Calculated properties

| crystal | space group | case | method | remark | result |
|---|---|---|---|---|---|
| orpiment (As2S3) | P21/c | S on As's site, site 4e at 0.1 0.31 0.23, in the growth that favours it most | r2SCAN+rVV10 with HSE06 band edges | further charges may be stable | formation energy in the +1 charge state with the Fermi level at the valence band maximum -0.06 eV; formation energy in the 0 charge state with the Fermi level at the valence band maximum 1.26 eV; formation energy in the -1 charge state with the Fermi level at the valence band maximum 2.55 eV |
| Co4 In1 Y4 | C2/m | - | r2SCAN | - | relative change in magnetic moment per unit volumetric strain, (dM/M)/(dV/V) 1.87; inverse volume compressibility 73.5 GPa |
| Al13 Zn3 | Amm2 | - | r2SCAN | - | incompressibility 91 GPa |
| Hf2 S1 Se5 Sn1 | P3m1 | - | vdW-DF2 | - | calculated direct gap E<sub>g</sub>,dir 0.853 eV |